DFT results

In₂Ga₃As₅ [Cm, no. 8] by PBEsol → unit cell volume 496.3 Å³, number of formula units Z 2
Na₄Au₂SbAs [Amm2, no. 38] by optB88-vdW → unit cell volume 389.6 Å³, number of formula units Z 2